Computed values

When F-43m InAs(110) on F-43m ZnTe(110) is calculated with r2SCAN+rVV10 with HSE06 band edges (remark: this method missed its lab check), the conduction offset (film less substrate) is -1.59 eV.